Computed values

germanium(110)/PdIn interface
functional: r²SCAN with HSE06 band edges
remark: this method failed its lab check
Schottky barrier Φ_n: 0.60 eV
Schottky barrier Φ_p: 0.05 eV